Computed values

hybrid DFT (HSE06) run on tetragonal tin monoxide, Y_{Sn} (remark: shallow levels aren't counted) finished: only thermodynamically stable charge state = 1 e
DFT (r2SCAN) run on PtInPb (P4/nmm) finished: E_form = -0.43 eV/atom
r2SCAN+rVV10 shifted to the HSE06 gap run on VS2Br2 (C2/m) finished: theoretical optical absorption onset relative to E_g = 0.10 eV, direct absorption edge (α = 10 μm⁻¹) = 3.20 eV, α_dir(589 nm) = 0.00 per μm, photovoltaic efficiency limit of a 0.5 μm film from direct optical transitions = 9.2 %
r2SCAN+rVV10 run on C₁₂H₈O₃ (P1̄) finished: electron effective mass along an axis tilted 19 degrees from [11̄1] = 0.85 mₑ, electron effective mass along an axis tilted 18 degrees from [11̄1̄] = 4.0 mₑ, electron effective mass along an axis tilted 3 degrees from [110] = 11 mₑ
r2SCAN with HSE06 band edges run on SrSnV₂O₈ (C2/c), Va_{Sn}, at the allowed chemical potentials that minimize its formation energy (remark: further charges may be stable) finished: E_f(q = -4, E_F = E_VBM) = 17.74 eV
DFT (r2SCAN) run on BaB₂S₄ (Cccm) finished: effective mass of holes in the b direction = 0.76 mₑ, hole effective mass along a = 1.1 mₑ, hole eff. mass (c direction) = 1.2 mₑ
r2SCAN+rVV10 run on NaPt₂Se₃ (P6₃mc) finished: E_form = -0.64 eV/atom
hybrid DFT (HSE06) run on MgLaCu₂ (P6₃/mmc) finished: theoretical E_gap = 0.00 eV